DFT results

formula  symmetry  case  functional  remark  result
wurtzite AlN  P63mc  Ge on Al's site next to Zn on Al's site  HSE06 hybrid DFT  -  metastable (1-/2-) charge transition level above the VBM 4.71 eV; metastable (1-/2-) charge transition level below the CBM 0.88 eV
hexagonal GaN  -  defect pair of the nitrogen self-interstitial and an oxygen-on-nitrogen substitution  HSE06 hybrid DFT  O_N–N_i(-2) has rearranged away from the named sites  metastable (1-/2-) charge transition level above the VBM 2.05 eV; metastable (1-/2-) charge transition level below the CBM 1.15 eV
monoclinic HfO2  P21/c  Sr on Hf's site next to interstitial F  HSE06 hybrid DFT  Sr_Hf–F_i can rearrange into a lower defect  metastable (2-/3-) charge transition level above the VBM 1.88 eV; metastable (2-/3-) charge transition level below the CBM 3.80 eV
wurtzite ZnO  -  defect pair of a missing oxygen atom and an aluminum-on-zinc substitution  HSE06 hybrid DFT  -  metastable (3+/2+) charge transition level above the VBM 1.84 eV; metastable (3+/2+) charge transition level below the CBM 0.69 eV; metastable (2+/1+) charge transition level above the VBM 1.41 eV; metastable (2+/1+) charge transition level below the CBM 1.13 eV
alpha-quartz SiO₂  P3₂21, No. 154  defect pair of a zirconium-on-silicon substitution and an arsenic-on-silicon substitution  r2SCAN meta-GGA  the host may rearrange around As_Si–Zr_Si(-1)  metastable (0/1-) charge transition level above the VBM 2.85 eV
α-quartz GeO₂  -  defect pair of a missing germanium atom and a silicon-on-germanium substitution  HSE06 hybrid DFT  Si_Ge–v_Ge(0) has rearranged away from the named sites; the host may rearrange around Si_Ge–v_Ge(0); Si_Ge–v_Ge can rearrange into a lower defect  metastable (0/1-) charge transition level above the VBM 3.92 eV; metastable (0/1-) charge transition level below the CBM 1.55 eV
β-Ga₂O₃  -  defect pair of a fluorine-on-oxygen substitution and a carbon-on-oxygen substitution  HSE06 hybrid DFT  -  metastable (2+/1+) charge transition level above the VBM 1.66 eV; metastable (2+/1+) charge transition level below the CBM 2.52 eV; metastable (1+/0) charge transition level above the VBM 3.21 eV; metastable (1+/0) charge transition level below the CBM 0.97 eV; metastable (0/1-) charge transition level above the VBM 3.06 eV; metastable (0/1-) charge transition level below the CBM 1.12 eV
sphalerite-type CdTe  -  defect pair of a phosphorus-on-tellurium substitution and an arsenic-on-tellurium substitution  r2SCAN meta-GGA  a lower state of As_Te–P_Te(+1) may be missing  metastable (1+/0) charge transition level above the VBM 0.19 eV